[r²SCAN+rVV10] RbCuZrS3 [Cmmm] (remark: the crystal is unstable): reaction energy for loss of solid sulfur = 1.78 eV per S atom